Sr6PuO8 (space group Fm-3m) | r2SCAN+U | calculated smallest direct band-gap energy E_g,dir 2.01 eV | calculated E_gap with SO coupling 1.61 eV
Ti2TaAl9 (space group Fmmm) | HSE06 | calculated energy gap 0.00 eV
Ca3Au4Si2 (space group C2/m) | r2SCAN | plasma frequency 3.78 eV | v_F,rms 5.51 ×10⁵ m/s | bulk resistivity × electron mean free path 20.9 ×10⁻¹⁶ Ω m² | lowest plasma frequency ω_p 2.16 eV | largest principal plasma frequency 4.98 eV | ρ × λ (best axis) 12.4 ×10⁻¹⁶ Ω m²
K2SnSi3O9 (space group R3) | r2SCAN | calculated energy gap 4.86 eV